| Compound | Space group | Functional | Remark | Formation energy [eV/atom] | measured |
|---|---|---|---|---|---|
| NaInTe₂ | I4/mcm, tetragonal | revPBE+D3 | - | -0.58 | - |
| iron(II) bromide | C2/m, monoclinic | r2SCAN+U+rVV10 | - | -0.84 | FeBr2 (P-3m1): formation enthalpy = -249.8 kJ/mol (298 K) |
| silver indium selenide | Pmn2₁, orthorhombic | PET-OMat-S (machine-learned potential) | - | -0.37 | AgInSe2 (I-42d): formation enthalpy = -241.8 kJ/mol |
| Y₅CuAl₄ | P4/mmm, tetragonal | r²SCAN | - | -0.39 | - |
| BC₃N | P3m1, trigonal | r²SCAN | - | -0.47 | - |
| Nb₃VC₂N₂ | Pmm2, orthorhombic | r²SCAN | - | -0.90 | - |
| MgAm₆WO₁₂ | R3̄, rhombohedral | r2SCAN+U | - | -3.05 | - |
| Sc3Se4 | Pm-3m | r²SCAN | - | -1.84 | - |
| Ga₇N₂P₅ | I4̄m2, tetragonal | GGA-PBEsol | - | -0.29 | - |
| Cs3Rb3MgCl8 | R-3m | r2SCAN+rVV10 | - | -2.26 | - |
| Y₂SiMoO₈ | I4̄, tetragonal | HSE | - | -3.06 | - |
| tetragonal CrB | I41/amd | r²SCAN | - | -0.42 | CrB (Cmcm): formation enthalpy = -75.31 kJ/mol (298 K) |
| Ge2O3 | P21/c | LAK | doubtful: it includes the strain energy of another functional's geometry | -1.48 | - |
| SrTcMnP2 | I-4m2 | r²SCAN | - | -0.91 | - |
| K₂Mn(SO₄)₂·2H₂O | P1̄, triclinic | GGA-PBE | - | -1.47 | K2Mn(SO4)2(H2O)2 (phase not stated): formation enthalpy = -743.7 kcal/mol, or -1.697 eV/atom (298 K) |
| CaGa₂H₂ | P3̄m1, trigonal | rev-vdW-DF2 | - | -0.39 | - |